First-principles data

With DFT (r2SCAN), we obtain for Cu3Ag2Au3 (Immm, No. 71) an electronic density of states at the Fermi level N(EF) of 0.27 per eV per atom.
With DFT (r2SCAN), we obtain for Sc2Mg2CuAuZn2 (P-4m2) an electronic density of states at the Fermi level N(EF) of 0.49 per eV per atom.
With DFT (r2SCAN), we obtain for Ti2RhSi2 (P4/mbm, No. 127) an electronic density of states at the Fermi level N(EF) of 0.52 per eV per atom.
With DFT (r2SCAN), we obtain for Rh7Ge (Fm-3m, No. 225) an electronic density of states at the Fermi level N(EF) of 0.87 per eV per atom.